formula	space group	system	theory	result
Ta₅Mo₂	I4/mmm, no. 139	(001) facet, 11.4-Å-thick slab	PBEsol+DMFT	Sommerfeld coefficient γ 16.527 mJ/(mol K²)
La₃Re₂O₁₀	C2/m, no. 12	-	r2SCAN	molar heat capacity at constant volume at 50 K 58 J/(mol K); molar heat capacity at constant volume at 100 K 132 J/(mol K); molar heat capacity at constant volume at 200 K 236 J/(mol K); molar heat capacity at constant volume at 298 K 292 J/(mol K); molar heat capacity at constant volume at 600 K 350 J/(mol K); molar heat capacity at constant volume at 1000 K 364 J/(mol K)
Zn₅Ga₂Al₁₂	Immm, no. 71	-	r2SCAN	energy above the ground-state hull 72 meV per atom; crystal binding energy relative to isolated atoms 2.88 eV atom⁻¹; D(EF) 0.35 per eV per atom; bare electronic specific heat coefficient γ 15.6 mJ/(mol K²); crystal density 4.24 g/cm³
MnIr5	Cm	-	r2SCAN	energy above the ground-state hull 60 meV per atom; crystal binding energy relative to isolated atoms 6.60 eV atom⁻¹; D(EF) 0.95 per eV per atom; bare electronic specific heat coefficient γ 13.44 mJ/(mol K²); crystal density 19.94 g/cm³; formation energy per atom including spin-orbit coupling -0.123 eV atom⁻¹